Calculated properties

GGA-PBEsol predicts that Ti5AlSb2 [No. 140] has a unit cell volume of 555.4 Å³ and a number of formula units Z of 4.

mBEEF predicts that Ti3NbSi2 [No. 42] has a unit cell volume of 370.2 Å³, a number of atoms in the cell of 24 and a volume per atom of 15.43 Å³.

GAM gives PbHg4S5 [I4/mmm] a unit cell volume (Z = 2) of 491.9 Å³ and a volume per atom of 24.59 Å³.

MACE-MPA-0 (machine-learned potential) gives AgGaSe2 [Aem2] a volume of the unit cell (32 atoms) of 838.1 Å³.

GGA-PBEsol gives Mg3SeTe2 [No. 44] a cell volume V of 369.5 Å³ and a number of formula units Z of 2.

GGA-PBEsol gives InB4PSb4 [I-4] a volume of the unit cell (Z = 2) of 374.0 Å³ and a volume per atom of 18.70 Å³.

GGA-PBEsol predicts that ordered Ge0.4Si0.6 [No. 8] has a volume of the conventional unit cell (20 atoms) of 420.2 Å³.

GGA-PBE predicts that cubic silver oxide has a cell volume of 111.3 Å³ and a number of atoms in the cell of 6.

r2SCAN+rVV10 gives chalcopyrite copper gallium sulfide a cell volume V (Z = 4) of 294.1 Å³ and a volume per atom of 18.38 Å³.

optB88-vdW predicts that Y3FeSb [No. 221] has a unit-cell volume of 131.0 Å³, a number of atoms in the cell of 5 and a volume per atom of 26.21 Å³.

LDA gives CeIn3 [No. 221] a volume of the unit cell (Z = 1) of 95.56 Å³ and a volume per atom of 23.89 Å³.

r²SCAN gives MnFeAl2 [No. 139] a unit cell volume (8 atoms) of 107.0 Å³.

r²SCAN predicts that LaBi3O4S2 [No. 6] has a volume of the conventional unit cell (Z = 1) of 185.8 Å³.

r2SCAN+rVV10 gives FeZrTe [F-43m] a conventional cell volume of 220.1 Å³ and a number of formula units Z of 4.

r²SCAN gives Ca2In2O5 [No. 62] a unit cell volume of 510.8 Å³, a number of formula units Z of 4 and a volume per atom of 14.19 Å³.

r²SCAN gives Gd3ONSe2 [No. 12] a unit cell volume of 600.0 Å³ and a number of formula units Z of 4.